TlLuGeSe3 [P21/m, #11] | r²SCAN+rVV10 | field gradient Vzz (Tl): -10.0 ×10²¹ V/m² | field gradient's asymmetry (Tl): 0.74 | field gradient Vzz (Lu): -1.16 ×10²¹ V/m² | field gradient's asymmetry (Lu): 0.34 | quadrupole coupling size (Lu): 98.2 MHz | highest NQR line (Lu): 20.8 MHz
CuPtPd4Au2 [I4/mmm, #139] | PBEsol | density of states within about 0.2 eV of the Fermi level: 0.978 states/eV per atom
CuMoS2 [F-43m, #216] | r²SCAN+rVV10 | formation energy: -0.50 eV per atom
AgBi [P21/m, #11] | r²SCAN+rVV10 | states at the Fermi level per eV per atom of its element (Ag 4d): 0.064 | states at the Fermi level per eV per atom of its element (Bi 6s): 0.026 | states at the Fermi level per eV per atom of its element (Bi 6p): 0.65
CdGe2SeTe2 [P3m1, #156] | HSE06 (remark: doubtful: it includes the strain energy of another functional's geometry) | formation energy: -0.20 eV per atom
alphaII-VO(PO4), conduction electrons | r²SCAN + SOC (remark: The electrons are so heavy that they may hop rather than move in bands, which the calculation assumes) | Seebeck coefficient at 900 K (doping 1e+18 per cm³): -848 μV/K | Seebeck coefficient at 900 K (doping 1e+19 per cm³): -649 μV/K | Seebeck coefficient at 900 K (doping 1e+20 per cm³): -451 μV/K | Seebeck coefficient at 900 K (doping 1e+21 per cm³): -252 μV/K
Rb3Ce2CrS6 [C2/m, #12] | r²SCAN+rVV10 | nearest neighbours (Cr–S): 2.53 Å | nearest neighbours (Ce–S): 2.85 Å | nearest neighbours (Rb–S): 3.24 Å
Zr2Ta2WC5 [Cm], Ti substituting for Zr (site 2 of 2), 1 in 6 | r²SCAN+SOC (remark: doubtful: it includes the strain energy of another functional's geometry) | substitution energy: 0.19 eV
BaPr2MnS5 [I4/mcm, #140] | r2SCAN | bulk modulus: 62 GPa
Mg3Rh3Ga2 [Immm] | r2SCAN | states at the Fermi level per eV per atom of its element (Rh 4d): 0.29 | states at the Fermi level per eV per atom of its element (Ga 4s): 0.034 | states at the Fermi level per eV per atom of its element (Ga 4p): 0.15
SrHfTeO6 [P-31c, #163], conduction electrons | r²SCAN + SOC | highest power factor over relaxation time (300 K): 4.1 ×10¹⁰ W/(m K² s) | highest power factor over relaxation time (600 K): 13 ×10¹⁰ W/(m K² s) | highest power factor over relaxation time (900 K): 21 ×10¹⁰ W/(m K² s)
KTl2PdF6 [P21/c, #14] | r2SCAN | sizes of spin moments (with spin-orbit coupling, Pd): 0.61 μB
Nb2Rh2InBi [I-42d] | r2SCAN | bulk over shear modulus: 2.67 | longitudinal sound speed: 4.89 km/s | transverse sound speed: 2.44 km/s | mean sound speed: 2.74 km/s | Debye temperature: 300 K | minimum lattice thermal conductivity: 0.74 W/(m K)
orthorhombic Mo2C | r2SCAN | density: 9.09 g/cm³ | energy above competing phases: -27 meV/atom | cohesive energy: 6.42 eV/atom | states at Fermi level: 0.52 per eV per atom [observed: density 9.18 g/cm³ (orthorhombic, 298 K); Mo2C (β, hexagonal, P63/mmc): cohesive energy 7.18 eV per atom (atomization energy from thermochemical data at 298 K)]
YZrS3 [Pnma, #62] | r2SCAN | net magnetic moment: 0.00 μB per atom
Ag2CdO4 [I41/amd, #141] | r2SCAN | electronic permittivity by r2SCAN: 6.84
ferroelectric KH2PO4(010) surface, H-terminated, with O and O beneath | r2SCAN | filled surface states above valence top: 0.11 eV | empty surface states below conduction bottom: 0.30 eV | tensile surface stress averaged over directions: 0.2 N/m
C13H15NOS2 [P21, #4] | r²SCAN+rVV10 shifted to the HSE06 gap | onset of direct absorption at 1 per μm: 3.88 eV | theoretical onset above band gap: 0.02 eV | onset of direct absorption at 10 per μm: 4.13 eV | direct absorption at 589 nm: 0.00 per μm | efficiency of an ideal solar cell 0.5 μm thick by direct absorption: 0.1 %
FePd9Te2 [P4/mmm, #123] | r2SCAN | largest spin moment within a sphere: 3.59 μB
Sr2ZnNAs(100) surface [P21/m, #11], 13.0 Å film | HSE06 | mean distance to the nearest neighbour: 2.305 Å | distance between the film's outermost nuclei: 10.79 Å | shortest distance between two atoms: 1.913 Å
MgZnIn2N2S2 [Pca21, #29], start: r²SCAN | G₀W₀@r²SCAN | least direct gap by G0W0 from r2SCAN: 1.89 eV | excess of the least direct gap over the band gap by G0W0 from r2SCAN: 0.16 eV
LaFe2C3 [Cmcm, #63] | r2SCAN | resistivity times mean free path along worst axis: 237 ×10⁻¹⁶ Ω m²
NiSnTe3 [C2/m, #12] | r²SCAN+rVV10 | net magnetic moment: 0.00 μB per atom
Na2NpTaN4 [P2/m, #10] | HSE06 | theoretical band gap: 1.97 eV
RhCu2In [P4/mmm, #123] | PBEsol | formation energy: -0.16 eV per atom
PbSb2Te4 [R-3m] | r²SCAN+rVV10 shifted to the HSE06 gap | refractive index at 589 nm (across c): 5.13 | refractive index at 589 nm (along c): 7.18
Ra2Pt2Ag [Immm, #71] | r2SCAN | logarithmic mean energy of the phonons that couple in r2SCAN: 6.2 meV | product of λ and the phonons' mean square energy in r2SCAN: 16 meV²
SnVCl6 [P-31c] | r²SCAN+U+rVV10 | Curie Weiss temperature: -107 K
PbLaO2Cl [P21/m, #11] | r2SCAN | mean electron effective mass: 1.00 electron masses
LiNbIrTl [F-43m] | BLYP | theoretical smallest direct gap: 0.905 eV
Sr4PdPt [I41/amd] | r2SCAN | wavelength (dip in reflectance): 390 nm | reflectance (dip in reflectance): 19 %
trippkeite (CuAs2O4) | PBE+D3 | formation energy: -0.96 eV per atom